When ScFrTe₂ [P6₃/mmc] is calculated with DFT (r2SCAN), the volume of the unit cell is 296.4 Å³ and the number of atoms in the cell is 8. When CsCl-type PdMg is calculated with DFT (PBEsol), the cell volume V (2 atoms) is 31.24 Å³ and the volume per atom is 15.62 Å³. We ran r2SCAN+rVV10 on copper iron selenide [P4̄2m] and found that its cell volume V is 166.6 Å³ and its number of atoms in the cell is 8. When Ni₄MnLa [Cmmm] is calculated with DFT (r2SCAN), the unit-cell volume (Z = 2) is 177.2 Å³ and the volume per atom is 14.77 Å³. When MgZrBi [P4/nmm] is calculated with DFT (r2SCAN), the unit cell volume is 146.2 Å³ and the number of formula units Z is 2. We ran PET-MAD-S 1.6 (machine-learned potential) on AlGaNb2O8 [Cm] and found that its cell volume is 290.8 Å³ and its number of formula units Z is 2. We ran MACE-MPA-0 (machine-learned potential) on La2Ni2O5 [Pbam] and found that its volume of the conventional unit cell is 234.4 Å³, its number of formula units Z is 2 and its volume per atom is 13.02 Å³. We ran GFN1-xTB (tight binding) on Sn₅Si₃ [P3m1] and found that its unit-cell volume is 233.2 Å³, its number of formula units Z is 1 and its volume per atom is 29.15 Å³. When AgYSi [P6̄2m] is calculated with DFT (PBE), the cell volume (Z = 3) is 181.1 Å³. We ran DFT (r2SCAN) on VTaO₃F₄ [Pm] and found that its cell volume (Z = 1) is 128.7 Å³. When RbAlSbH [R3m] is calculated with MACE-MPA-0 (machine-learned potential), the unit-cell volume (hexagonal axes) is 327.8 Å³ and the number of atoms in the cell is 12. When CsMnFeF6 [Imma] is calculated with r2SCAN+U, the cell volume (36 atoms) is 596.5 Å³. When CoBiF₆ [P4₂/mcm] is calculated with r2SCAN+U, the cell volume (Z = 2) is 203.4 Å³. When BeCs₄P₂ [R3̄m] is calculated with PBE0+SOC, the unit-cell volume (hexagonal axes, Z = 3) is 856.7 Å³. When Pb₂SSe [R3̄m] is calculated with DFT (r2SCAN), the unit cell volume (hexagonal axes) is 333.7 Å³ and the number of formula units Z is 3. We ran DFT (r2SCAN) on RuMgNd₂O₆ [P2₁/c] and found that its unit cell volume is 241.6 Å³ and its number of formula units Z is 2. When Zn₄Pd₅Pt₄ [I4/m] is calculated with DFT (r2SCAN), the unit cell volume (Z = 2) is 376.2 Å³. When MnCu4In [P63mc] is calculated with DFT (r2SCAN), the volume of the unit cell (12 atoms) is 164.8 Å³ and the volume per atom is 13.73 Å³. We ran r2SCAN+rVV10 on beryllium metaphosphate [P6₁] and found that its unit cell volume (54 atoms) is 886.7 Å³. We ran r2SCAN+D3(BJ) on MgGeAs2 [Pna21] and found that its unit-cell volume (16 atoms) is 389.5 Å³. When CdZn₂LaMg [I4̄m2] is calculated with DFT (r2SCAN), the unit cell volume (10 atoms) is 224.1 Å³. We ran PET-OMat-S (machine-learned potential) on CuK₂P [Cmcm] and found that its volume of the unit cell (Z = 4) is 428.0 Å³. We ran DFT (r2SCAN) on manganese disilicide [P4/mmm] and found that its cell volume is 38.99 Å³ and its number of atoms in the cell is 3. We ran HSEsol on LiK₂CsGe₄ [Pnma] and found that its volume of the unit cell is 977.6 Å³ and its number of formula units Z is 4. When FePt3 [R-3m] is calculated with EAM (force field), the unit-cell volume (hexagonal axes) is 167.1 Å³ and the number of atoms in the cell is 12. We ran DFT (r2SCAN) on Ca5Pd2Sb [I4/mcm] and found that its volume of the unit cell (32 atoms) is 892.5 Å³ and its volume per atom is 27.89 Å³. When Pa2W3Si4 [P21/c] is calculated with DFT (r2SCAN), the unit cell volume (Z = 2) is 304.0 Å³. We ran rev-vdW-DF2 on AlGaInBAs₄ [I4̄] and found that its unit cell volume (16 atoms) is 354.4 Å³. We ran DFT (r2SCAN) on Ti₃Hf [P6/mmm] and found that its unit cell volume is 224.4 Å³ and its number of atoms in the cell is 12. When AlIn₃O₆ [Cm] is calculated with SevenNet-0 (machine-learned potential) (remark: doubtful: it relaxed to a cell whose proportions differ from the given one's by over 8%), the unit-cell volume is 258.5 Å³ and the number of atoms in the cell is 20. When ZnHgWO4 [Cc] is calculated with hybrid DFT (HSE06), the volume of the unit cell (Z = 4) is 425.2 Å³. We ran hybrid DFT (HSE06) on GaSr₂N [Pnma] and found that its unit cell volume is 391.4 Å³, its number of formula units Z is 4 and its volume per atom is 24.46 Å³.